Simulation summary

r2SCAN+U predicts that Li3FeO4 (C2/c) has a unit-cell volume (32 atoms) of 260.8 Å³.
GGA-PBE predicts that half-Heusler LaPtBi (F-43m) has a unit-cell volume of 342.7 Å³ and a number of atoms in the cell of 12.
r²SCAN predicts that Sr2MgPt7P3 (I-4m2) has a unit-cell volume (26 atoms) of 454.5 Å³ and a volume per atom of 17.48 Å³.
AM05 predicts that Zn₂C (Fm3̄m) has a unit-cell volume of 135.1 Å³ and a number of formula units Z of 4.
GGA-PBE gives Cu₂InAlO₄ (C2/m) a unit-cell volume (16 atoms) of 196.2 Å³.
PET-OMAD-S (machine-learned potential) predicts that LuAlSn (Imma) has a unit-cell volume (Z = 4) of 262.6 Å³ and a volume per atom of 21.88 Å³.
GGA-PBE predicts that β-arsenic telluride has a unit-cell volume (hexagonal axes, Z = 3) of 448.9 Å³.
GGA-PBEsol predicts that MgNi2Ge (Fm-3m) has a unit-cell volume (16 atoms) of 198.2 Å³ and a volume per atom of 12.39 Å³.
HSE predicts that strontium metatantalate (SrTa₂O₆) (C2/m) has a unit-cell volume (Z = 2) of 265.3 Å³.
r²SCAN predicts that cementite-type Pd₃P has a unit-cell volume of 234.4 Å³ and a number of atoms in the cell of 16.
LDA gives ZrNbGaC (P63mc) a unit-cell volume (Z = 2) of 118.9 Å³.
GGA-PBE predicts that LaSc₂N₃ (P3̄m1) has a unit-cell volume of 82.12 Å³ and a number of atoms in the cell of 6.